* Zn$_4$B$_6$O$_{12}$S in No. 217: r²SCAN largest component of the Pockels tensor 0.50 pm/V, largest EO figure of merit n³r 2.96 pm/V, maximum electro-optic figure of merit n³r/ε (ε along the field) 0.40 pm/V, RI 1.806